Simulation summary

We ran r²SCAN on Zn6Ga2Al (C2/m) and found that its N(EF) is 0.25 per eV per atom.
We ran GGA-PBEsol on TiCuAl (Imma) and found that its lowest zone-centre optic mode frequency (negative when imaginary) is 108.9 cm-1.
We ran r2SCAN+U on Co2PaO4 (Imma) and found that its me* is 4.10 m0.
We ran HSE on TaHfMo2P4 (Amm2) and found that its V/N is 15.4 A^3/atom.
We ran r²SCAN on Ba3ScTi2O9 (P-3m1) and found that its elastic shear modulus is 88.5 GPa, its E-modulus is 222 GPa, its ν is 0.25, its volumetric mass density is 5.76 g/cm^3, its bulk modulus B is 151 GPa and its universal anisotropy index A^U is 0.02.
When Pd5BiTe (P4/mmm) is calculated with r²SCAN, the tellurium 5s occupation number per atom is 1.7, the mean energy of the filled tellurium 5s states measured from the Fermi level is -12.97 eV, the tellurium 5p occupation number per atom is 4.0 and the mean energy of the filled tellurium 5p states measured from the Fermi level is -5.16 eV.
We ran r²SCAN on LaMnSi2 (Cmcm) and found that its lowest zone-centre optic mode frequency (negative when imaginary) is 101.6 cm-1.
We ran PET-OMAD-S (machine-learned potential) on Ti2SiC (P6_3/mmc) and found that its enthalpy of formation is -0.90 eV atom⁻¹.
When holes in RbCa2Nb3O10 (P4/mmm) is calculated with HSE06 + SOC, the Seebeck coefficient at 900 K and a carrier concentration of 1e+18 cm⁻³ is 809 μV/K, the Seebeck coefficient at 900 K and a carrier concentration of 1e+19 cm⁻³ is 611 μV/K, the Seebeck coefficient at 900 K and a carrier concentration of 1e+20 cm⁻³ is 412 μV/K and the Seebeck coefficient at 900 K and a carrier concentration of 1e+21 cm⁻³ is 210 μV/K.
We ran PET-OMAD-S (machine-learned potential) on Pd2CuSn4 (R-3m) (at 3 GPa) and found that its V/N is 19.8 A^3/atom.
When IrCoIn2 (P4/mmm) is calculated with rSCAN, the net spin moment is 0.22 Bohr magnetons per atom.
We ran r²SCAN on Ba2PdCuSn4 (Amm2) and found that its σ_abs/V for a small spherical nanoparticle in water at λ = 400–700 nm is 20 μm²/μm³ and its σ_abs/V for a small spherical nanoparticle in water at λ = 700–1350 nm is 8.3 μm²/μm³.